Computed values

| crystal | symmetry | system | method | remark | result |
|---|---|---|---|---|---|
| MnSbSe$_4$ | C2/m | - | r²SCAN+rVV10 | - | high-frequency edge of the phonon DOS 279 cm⁻¹; arithmetic mean of the phonon frequencies 146 cm⁻¹; Debye temperature from the mean phonon frequency 280 K; max. phononic bandgap width 0 cm⁻¹; vibrational energy at 0 K 27.1 meV per atom; c$_v$ at 298 K 0.290 J/g·K |
| hexagonal elpasolite Cs2NaAlF6 | R-3m | holes | r²SCAN+SOC | The holes are so heavy that they may hop rather than move in bands, which the calculation assumes | highest power factor normalised by the relaxation time at room temperature 1.7 ×10¹⁰ W/(m K² s); highest power factor normalised by the relaxation time at 600 K 2.6 ×10¹⁰ W/(m K² s); highest power factor normalised by the relaxation time at 900 K 3.1 ×10¹⁰ W/(m K² s) |
| Mg$_3$Pd$_2$CuIn$_3$ | P$\bar{6}$2m | - | r2SCAN | - | elastic shear modulus 34.8 GPa; E-modulus 91.6 GPa; ν 0.32; ρ$_{calc}$ 7.01 g/cm³; bulk modulus B 81.3 GPa; universal anisotropy index A^U 0.26 |
| amorphous 83.7TiO$_2$·16.3Nb$_2$O$_5$ | - | - | r²SCAN+rVV10 | a learned potential made the glass | ε$_∞$ 5.31; static dielectric constant 28.0 |